Computed values

| Crystal | Space group | System | Functional | Result | lab value |
|---|---|---|---|---|---|
| sodium titanium oxide (Na2TiO3) | No. 12 | - | r2SCAN+U | volumetric mass density 3.59 g cm⁻³; energy above the lowest-energy combination of other phases -21 meV/atom | Na2TiO3 (phase not stated): density = 3.19 g/cm³ |
| LiMnGaAs2 | P-4m2 | - | r2SCAN | volumetric mass density 4.63 g cm⁻³; cohesive energy Ec 3.20 eV per atom | - |
| manganese boride (Mn3B4) | No. 71 | - | r2SCAN | volumetric mass density 6.07 g cm⁻³; cohesive energy Ec 5.31 eV per atom; electronic DOS g(EF) 0.261 per eV per atom | density = 5.99 g/cm³ (Ta3B4 type, X-ray density, X-ray diffraction) |
| Rb2Al2Sb2O7 | No. 164 | - | r2SCAN | volumetric mass density 4.10 g cm⁻³; energy above the lowest-energy combination of other phases -52 meV/atom; cohesive energy Ec 4.92 eV per atom | - |
| bismuth sulfobromide | No. 129 | - | r2SCAN+rVV10 | volumetric mass density 5.88 g cm⁻³; energy above the lowest-energy combination of other phases 157 meV/atom; cohesive energy Ec 2.87 eV per atom | BiSBr (Pnma): density = 6.83 g/cm³ (298 K, X-ray) |
| intermetallic Pt2CdBi | No. 187 | - | r2SCAN | volumetric mass density 13.82 g cm⁻³; energy above the lowest-energy combination of other phases 41 meV/atom; cohesive energy Ec 3.98 eV per atom; electronic DOS g(EF) 0.41 per eV per atom | - |
| rhodium copper silicide (Rh2CuSi) | No. 123 | - | r2SCAN | volumetric mass density 9.80 g cm⁻³; energy above the lowest-energy combination of other phases 43 meV/atom; cohesive energy Ec 5.39 eV per atom; electronic DOS g(EF) 0.37 per eV per atom | - |
| calcium bismuth vanadium oxide (Ca2BiVO6) | No. 36 | - | PBE | volumetric mass density 4.75 g cm⁻³; energy above the lowest-energy combination of other phases -40 meV/atom; cohesive energy Ec 5.55 eV per atom | - |
| Na2LiAuTe2 | P-6m2 | - | r2SCAN+rVV10 | volumetric mass density 5.53 g cm⁻³; energy above the lowest-energy combination of other phases 40 meV/atom; cohesive energy Ec 2.95 eV per atom; electronic DOS g(EF) 0.01 per eV per atom | - |
| SbSiI6Cl | No. 147 | - | r2SCAN+rVV10 | volumetric mass density 4.15 g cm⁻³; cohesive energy Ec 2.46 eV per atom | - |
| rubidium potassium aluminum oxide (RbK2AlO3) | No. 12 | - | r2SCAN | volumetric mass density 3.16 g cm⁻³; energy above the lowest-energy combination of other phases 14 meV/atom; cohesive energy Ec 4.22 eV per atom | - |
| CsSc(CO3)2 | R-3m | - | r2SCAN | volumetric mass density 3.39 g cm⁻³; cohesive energy Ec 5.96 eV per atom | - |
| ordered Hg0.25Zn0.75Se | No. 25 | - | r2SCAN+rVV10 | volumetric mass density 6.19 g cm⁻³; energy above the lowest-energy combination of other phases 16 meV/atom; cohesive energy Ec 2.74 eV per atom | - |
| InTi6S8 | P-6 | - | r2SCAN | volumetric mass density 4.11 g cm⁻³; energy above the lowest-energy combination of other phases 8 meV/atom; cohesive energy Ec 5.15 eV per atom; electronic DOS g(EF) 0.36 per eV per atom | - |
| Mg2PtSe4 | Imma | no spin | r2SCAN | volumetric mass density 5.72 g cm⁻³; cohesive energy Ec 3.64 eV per atom; electronic DOS g(EF) 0.052 per eV per atom | - |
| Sr2FeUO6 | P21/c | - | r2SCAN+U | volumetric mass density 6.68 g cm⁻³ | - |